DFT results

1. Sr7PbO8 [Fm-3m]: r2SCAN+rVV10 conventional cell volume (Z = 4) 1090 Å³
2. Li10Rh2H7 [P-3m1]: r²SCAN conventional cell volume 177.8 Å³, number of formula units Z 1
3. Ga<sub>2</sub>PdRh<sub>2</sub> [P4/mbm, #127]: r²SCAN conventional cell volume (10 atoms) 143.3 Å³, volume per atom 14.33 Å³
4. Pt<sub>3</sub>Mg<sub>3</sub>Ge<sub>4</sub> [Im-3m, #229]: r²SCAN conventional cell volume 714.8 Å³, number of formula units Z 4
5. orthorhombic LuFeO3 [Pnma]: r2SCAN+U conventional cell volume 219.2 Å³, number of atoms in the cell 20, volume per atom 10.96 Å³
6. AuCuCs<sub>2</sub>I<sub>6</sub> [I4/mmm, #139]: HSE conventional cell volume (20 atoms) 872.7 Å³
7. IrCd<sub>2</sub>K<sub>3</sub>O<sub>6</sub> [C2/m, #12]: r²SCAN conventional cell volume (Z = 2) 345.8 Å³
8. LiNaAs<sub>2</sub>Te<sub>4</sub> [R-3m, #166]: r2SCAN+rVV10 conventional cell volume (hexagonal axes) 641.8 Å³, number of atoms in the cell 24
9. HfClI<sub>3</sub> [P6<sub>3</sub>mc, #186]: r2SCAN+D3(BJ) (remark: doubtful: two programs disagree under rev-vdW-DF2) conventional cell volume 445.7 Å³, number of atoms in the cell 10, volume per atom 44.57 Å³
10. CZGeS [Aem2, #39]: HSE conventional cell volume (Z = 4) 604.7 Å³, volume per atom 18.90 Å³
11. C<sub>2</sub>H<sub>9</sub>Ag<sub>2</sub>N<sub>2</sub>S<sub>3</sub>Sb [Pc, #7]: r2SCAN+rVV10 conventional cell volume 468.9 Å³, number of atoms in the cell 38
12. delta′-niobium(III) nitride: r²SCAN conventional cell volume 42.62 Å³, number of atoms in the cell 4, volume per atom 10.65 Å³
13. AgPdB<sub>2</sub>F<sub>8</sub> [P-3m1, #164]: r²SCAN conventional cell volume (Z = 1) 169.8 Å³, volume per atom 14.15 Å³
14. In<sub>4</sub>AuNi [P4/mmm, #123]: r²SCAN conventional cell volume (Z = 1) 129.3 Å³
15. VTaN<sub>2</sub> [P-6m2, #187]: PET-MAD-S 1.6 (machine-learned potential) conventional cell volume 39.04 Å³, number of atoms in the cell 4
16. SiSn [Iba2]: HSE conventional cell volume 390.5 Å³, number of atoms in the cell 16
17. SnCd<sub>4</sub>S<sub>5</sub> [I4/mmm, #139]: r²SCAN conventional cell volume (Z = 2) 421.6 Å³
18. Cu<sub>13</sub>O<sub>7</sub> [P2/c, #13]: r2SCAN+U+rVV10 conventional cell volume 1006 Å³, number of formula units Z 4, volume per atom 12.57 Å³
19. MgZnPt3Si [R3m]: r2SCAN+D3(BJ) conventional cell volume (hexagonal axes, 18 atoms) 278.2 Å³
20. GST225 [Cm, #8]: GGA-PBEsol conventional cell volume 537.4 Å³, number of formula units Z 2, volume per atom 29.85 Å³
21. scandium(III) oxide [C2/m, #12]: GGA-PBEsol conventional cell volume 238.5 Å³, number of atoms in the cell 20, volume per atom 11.92 Å³
22. chromium orthoniobate [I4<sub>1</sub>md, #109]: r2SCAN+U conventional cell volume (24 atoms) 261.6 Å³
23. ScNbRu [Pmmm]: PET-OMat-S (machine-learned potential) conventional cell volume 210.0 Å³, number of formula units Z 4
24. VCoSi [Pnma]: r²SCAN conventional cell volume (12 atoms) 142.9 Å³